Simulation summary

ScGa3N4 (Cm) was studied in DFT-HSE06, where its electron Fermi-surface complexity factor calculated with the HSE06 hybrid functional equals 1, its minimum eigenvalue of the electron effective mass tensor at the HSE06 level equals 0.22 m_e, its me* (HSE06, heaviest direction) equals 0.27 m_e, its smallest HSE06 direct gap between the first and second conduction bands near the band edge equals 1.74 eV, its assured electron Fermi-surface complexity factor Nv*K* at the HSE06 level equals 1 and its assured HSE06 electron DOS effective mass equals 0.23 m_e.